Simulation summary

EuZrSi3O9 in P-6c2, no. 188, recoil-free γ-ray resonance absorption by europium-151 by DFT (r2SCAN) → chemical isomer shift of europium with respect to EuF3 -15.2 mm/s, quadrupole coupling eQV_zz at the Eu site 18.28 mm/s, EFG tensor eigenvalue Vzz for Eu 14.5 ×10²¹ V/m², quadrupole asymmetry parameter for europium 0.00